Simulation summary

We ran r²SCAN on the (11-20) surface of CuHPO4 (space group R-3) (O-terminated, with PO, O and H beneath, from the bulk band edges) and found that its surface electron affinity is 7.5 eV. When NiCoSc (space group Imma) is calculated with r2SCAN with spin–orbit coupling, the orbital moments (spins along c, Co) is 0.062 μB, the orbital moments (spins along c, Ni) is 0.018 μB, the orbital moments (spins along b, Sc) is -0.003 μB, the orbital moments (spins along b, Co) is 0.064 μB and the orbital moments (spins along b, Ni) is 0.014 μB. We ran r2SCAN+SOC on the (101) surface of AgF2 (space group I4/mcm) (8.6 Å film) and found that its surface energy is 0.5 J/m². We ran r2SCAN+rVV10 on NbN2F5 (space group Imm2) and found that its mean electron mass is 5.10 electron masses. We ran r²SCAN on SnPd2Zr2 (space group P4/mbm) and found that its permittivity at 633 nm (ε1) is 5.1 and its permittivity at 633 nm (ε2) is 26. We ran r2SCAN+rVV10 on AuBa6P3 (space group P21/m) and found that its electron mass (at 9° from [101]) is 0.51 m_e, its electron mass (along b) is 0.89 m_e and its electron mass (at 12° from [10−1]) is 2.1 m_e. We ran r2SCAN+rVV10 on Cs5GeP3 (space group Pnma) and found that its elastic constant (C11) is 37.1 GPa, its elastic constant (C12) is 16.4 GPa, its elastic constant (C13) is 8.5 GPa, its elastic constant (C22) is 31.7 GPa, its elastic constant (C23) is 13.0 GPa and its elastic constant (C33) is 26.9 GPa. We ran PBEsol on BaSrH3I (space group C2/m) and found that its lowest optical phonon at the zone centre (negative if imaginary) is 53.75 cm⁻¹, its mean electronic relative permittivity is 4.896 and its long-wavelength refractive index (mean over directions) is 2.213.